DFT results

| Crystal | Space group | Theory | Unit cell volume [Å³] | Number of formula units Z |
|---|---|---|---|---|
| Ti5Ta | P6/mmm | GGA-PBEsol | 100.1 | 1 |